formula; symmetry; theory; remark; result
a-As0.47Se0.53; -; r2SCAN+rVV10; "a learned potential made the glass; its conductivities tend to be high"; "minimum thermal conductivity at 300 K (Cahill-Pohl model) 0.26 W/m-K; Cahill-Pohl minimum thermal conductivity at high temperature 0.26 W/m-K; vL 2.16 km/s; vT 1.13 km/s"
Rh3Pt; I4/mmm, No. 139; DFT-r2SCAN; -; "W_adh with a sapphire (0001) substrate from r²SCAN 1.34 J/m^2; interfacial energy with sapphire(0001) (r2SCAN) 2.64 J/m^2; W_adh/(2γ_film) on a sapphire(0001) substrate calculated with r²SCAN 0.32"
Rb2Cd3(SO4)3(OH)2·2H2O; Cmc2_1, No. 36; r2SCAN+SOC; -; "hole-band spin splitting 1 meV; spin splitting ΔCB 0.00 meV"
Hg3GeO4; P1, No. 1; r2SCAN+rVV10; -; "ΔE_hull 55 meV per atom; crystal binding energy relative to isolated atoms 3.09 eV/atom; calculated density 9.02 g/cc; formation energy per atom including spin-orbit coupling -0.882 eV/atom"